Simulation summary

r2SCAN gives cubic Y6Zn23P in Fm-3m, cubic an ε2^inter(3 eV) of 20 and an ε2^inter(5 eV) of 6.2.

r2SCAN predicts that rhombohedral Gd3InO6 in R-3, rhombohedral (at a temperature of 300 K) has a κL along a of 11 W/m-K, a κ_lat (b axis) of 11 W/m-K and a lattice thermal conductivity along [001] of 9.7 W/m-K.

r²SCAN + spin-orbit coupling gives α-MnAs a magnetocrystalline anisotropy K of -0.47 MJ/m³, a MCA energy of -0.10 meV per magnetic atom and a net spin magnetization of 1.23 T. In experiments on it, the magnetic anisotropy constant is -0.575 MJ/m³ (single crystal, uniaxial K1, hard axis parallel to c, torque and magnetization measurements) and the saturation magnetisation is 1.09 T (0 K).

r2SCAN gives orthorhombic Fe3Ni2Pd3 in Pmmm, orthorhombic a Vzz(Ni) of -1.19 ×10²¹ V/m², an electric field gradient asymmetry η at the nickel nucleus of 0.24, an abs(CQ) for Ni of 4.66 MHz and a highest nuclear quadrupole resonance frequency of nickel of 2.35 MHz.

r²SCAN+rVV10 gives Ge substituting for N (Ge_N) in rhombohedral Ba4N2FBr in R-3m, rhombohedral (on 1 of 8 sublattice sites) a total spin moment ms of the cell of 1 Bohr magnetons and a highest spin magnetic moment among all atomic sites of 0.494 Bohr magnetons.

r²SCAN+rVV10 and r²SCAN predicts that orthorhombic GaAlS3 in Cmc21, orthorhombic has a hole polaron coupling constant (Froehlich alpha) of 1.50, a polaronic binding energy of a hole of 77 meV, a hole effective mass including the polaron correction of 1.6 m_e and a mean LO phonon frequency ωLO of 50 meV.

r²SCAN+rVV10 predicts that tetragonal AuGa5Te8 in P-42m, tetragonal has a hull distance of 9 meV/atom, a cohesive energy Ec of 3.12 eV atom⁻¹, a volumetric mass density of 6.11 g/cm³ and a formation energy E_f calculated with spin–orbit coupling (SOC) of -0.330 eV atom⁻¹.

r2SCAN gives monoclinic AgZn2 in C2/m, monoclinic a Vzz(Ag) of -1.42 ×10²¹ V/m² and an electric field gradient asymmetry η at the silver nucleus of 0.79.